Calculated properties

formula	space group	system	expt.	theory	remark	result
orthorhombic Hf2C	Pnma, orthorhombic	-	-	r2SCAN	-	Hf-5d N(EF) per eV per Hf atom 0.70; C-2p N(EF) per eV per C atom 0.092
orthorhombic La2O3 (lanthanum oxide)	Pnma, orthorhombic	-	La2O3 (P-3m1): electronic permittivity = 4 (refractive index squared); La2O3 (phase not stated): refractive index = 1.88 (at 525 nm, approximate, for 500-550 nm)	PBEsol	-	average high-frequency dielectric constant 5.186; directionally averaged long-wavelength refractive index 2.277
tetragonal BSi2As	I-42d, tetragonal	P = 3 GPa	-	LDA	without LO-TO splitting	ω_max(Γ) 778 cm^-1
orthorhombic Y2Te3 (yttrium(III) telluride)	Immm, orthorhombic	-	-	HSE06+D3	-	volume 32.8 Å³/atom
Ba2Fe2OS2F2	I4/mmm	-	-	r2SCAN	-	one-dimensional rms displacement of Ba atoms at 0 K 0.037 angstrom; one-dimensional rms displacement of Fe atoms at 0 K 0.049 angstrom; one-dimensional rms displacement of O atoms at 0 K 0.062 angstrom; one-dimensional rms displacement of S atoms at 0 K 0.053 angstrom; one-dimensional rms displacement of F atoms at 0 K 0.064 angstrom
triclinic Ni(UO2)2(AsO4)2·12H2O	P-1, triclinic	-	-	r²SCAN+U+rVV10	-	C45 0.2 GPa; C46 0.4 GPa; C56 -1.3 GPa
rhombohedral Ca4MgTe5(10-110) surface	R-3m, rhombohedral	Ca4MgTe5-terminated, with Ca4MgTe5 beneath, from the bulk band edges	-	r²SCAN+rVV10	-	E_vac − E_CBM 2.81 eV
rhombohedral La2CoNi	R3m, rhombohedral	-	-	r²SCAN+rVV10	-	net spin moment 0.00 Bohr magnetons per atom